Simulation summary

Ziman's formula (on r2SCAN's electron-phonon coupling, with PBEsol's spin-orbit correction) gives Pd$_5$Au$_6$Sb [P4/mmm] (spin-orbit: if heavy) a rise of the phonon-limited resistivity with temperature at 300 K in r2SCAN, with any correction for spin-orbit coupling of 0.343 % per K. Ziman's formula (on r2SCAN's electron-phonon coupling, with PBEsol's spin-orbit correction) predicts that Ta$_4$MoC$_4$ [P3m1] (spin-orbit: if heavy) has a rise of the phonon-limited resistivity with temperature at 300 K in r2SCAN, with any correction for spin-orbit coupling of 0.401 % per K. Ziman's formula (on r2SCAN's electron-phonon coupling, with PBEsol's spin-orbit correction) gives TaVW [Imma] a rise of the phonon-limited resistivity with temperature at 300 K in r2SCAN, with any correction for spin-orbit coupling of 0.388 % per K. Ziman's formula (on r2SCAN's electron-phonon coupling, with PBEsol's spin-orbit correction) predicts that Hf$_3$ZnN [Cmcm] has a rise of the phonon-limited resistivity with temperature at 300 K in r2SCAN, with any correction for spin-orbit coupling of 0.366 % per K.